First-principles data

Within DFT (r2SCAN), ψ-Au₃In₂ is found to have an interband ε2 (0.5 eV) of 64, an interband ε2 (0.75 eV) of 51, an interband ε2 (1 eV) of 31, an interband ε2 (1.25 eV) of 37, an interband ε2 (1.5 eV) of 33 and an interband ε2 (2 eV) of 17.
Within DFT (r2SCAN), La3RhAuO (space group P21/m) is found to have an interband ε2 (0.5 eV) of 56, an interband ε2 (0.75 eV) of 36, an interband ε2 (1 eV) of 26, an interband ε2 (1.25 eV) of 22, an interband ε2 (1.5 eV) of 17 and an interband ε2 (2 eV) of 11.
LaMg₂Ga₂ (space group #139) was studied in DFT (r2SCAN), where its interband ε2 (0.5 eV) equals 38, its interband ε2 (0.75 eV) equals 45, its interband ε2 (1 eV) equals 37, its interband ε2 (1.25 eV) equals 36, its interband ε2 (1.5 eV) equals 24 and its interband ε2 (2 eV) equals 19.
Within DFT (r2SCAN), Pd5Cu7 (space group C2/m) is found to have an interband ε2 (0.5 eV) of 44, an interband ε2 (0.75 eV) of 32, an interband ε2 (1 eV) of 32, an interband ε2 (1.25 eV) of 28, an interband ε2 (1.5 eV) of 24 and an interband ε2 (2 eV) of 16.
Hf4InC2Te (space group P-6m2) was studied in DFT (r2SCAN), where its interband ε2 (3 eV) equals 9.8 and its interband ε2 (5 eV) equals 10.
Ru₂CuZn (space group #99) was studied in DFT (r2SCAN), where its interband ε2 (3 eV) equals 28 and its interband ε2 (5 eV) equals 6.7.
TaNb₂Rh (space group #131) was studied in DFT (r2SCAN), where its interband ε2 (3 eV) equals 19 and its interband ε2 (5 eV) equals 12.
Zn2Ga10Sn (space group Fmmm) was studied in DFT (r2SCAN), where its interband ε2 (3 eV) equals 6.4 and its interband ε2 (5 eV) equals 1.5.